Simulation summary

We ran r2SCAN on PtNi₆Sb in P6̄m2, #187 and found that its energy above hull is 63 meV/atom, its cohesive energy is 4.58 eV/atom, its states at Fermi level is 1.36 per eV per atom, its unenhanced Sommerfeld coefficient is 25.60 mJ/(mol K²), its density is 11.38 g/cm³ and its formation energy with spin-orbit coupling is -0.056 eV/atom.
We ran r2SCAN on CaY5In4 in P4/mmm and found that its energy above hull is 119 meV/atom, its cohesive energy is 3.69 eV/atom, its states at Fermi level is 0.52 per eV per atom, its unenhanced Sommerfeld coefficient is 12.2 mJ/(mol K²) and its density is 5.45 g/cm³.
We ran r2SCAN on Sc4PdZn2Ga in R-3m and found that its energy above hull is 5 meV/atom, its cohesive energy is 3.86 eV/atom, its states at Fermi level is 0.57 per eV per atom, its unenhanced Sommerfeld coefficient is 10.72 mJ/(mol K²) and its density is 5.51 g/cm³.
We ran r2SCAN on Mg6RhAg2 in P-3m1 and found that its energy above hull is 65 meV/atom, its cohesive energy is 2.57 eV/atom, its states at Fermi level is 0.36 per eV per atom, its unenhanced Sommerfeld coefficient is 7.74 mJ/(mol K²) and its density is 4.68 g/cm³.